Simulation summary

Formula & Space group & System & Functional & Result \\
\hline
Mg₂PtBi & P4/mmm & - & DFT-r2SCAN & plasma frequency 7.57 eV; rms Fermi velocity 11.2 ×10⁵ m/s; resistivity times mean free path 10.5 ×10⁻¹⁶ Ω m²; lowest plasma frequency 6.56 eV; highest plasma frequency 8.02 eV; resistivity times mean free path along best axis 9.58 ×10⁻¹⁶ Ω m² \\
Fr2ZrBr6 & Fm-3m & - & r2SCAN+rVV10 & energy above hull 0.0 meV/atom; density 5.22 g/cm³; formation energy with spin-orbit coupling -1.898 eV/atom \\
CoPSe (cobalt phosphoselenide) & P2₁/c & - & DFT-r2SCAN & bulk over shear modulus 1.27; longitudinal sound speed 6.74 km/s; transverse sound speed 4.17 km/s; mean sound speed 4.60 km/s; Debye temperature 557 K; minimum lattice thermal conductivity 1.4 W/(m K) \\
PbSnSe₂ & - & 2D form, 180°-twisted bilayer, Pb-on-Se stacking & r2SCAN+rVV10 & density of states within about 0.2 eV of the Fermi level 0.252 states/eV per atom; binding energy of the two layers 0.287 J/m² \\
SrZn₂O₃ & Immm & -4.5% (001) biaxial strain & DFT-r2SCAN & computed band gap 1.66 eV \\
ScMg3Pd2 & Fd-3m & - & DFT-r2SCAN & unscreened plasma energy of free electrons 3.58 eV; lowest plasmon 11.53 eV; plasmonic quality −ε1/ε2 at 633 nm 0.36; sunlight absorbed by an opaque piece 35 %; daylight through a 10 nm film 24 %; mean interband ε2 from 800 to 2500 nm 34 \\
YZrIr₂Al & I4̄m2 & -2.4% uniaxial deformation along [001] & DFT-r2SCAN & density of states within about 0.2 eV of the Fermi level 0.766 states/eV per atom; uniaxial stress, positive in tension -3.332 GPa \\
TiPtS₂Se₂ & P3̄m1 & fixed HfPtS₂Se₂ cell & rVV10 & density of states within about 0.2 eV of the Fermi level 0.397 states/eV per atom \\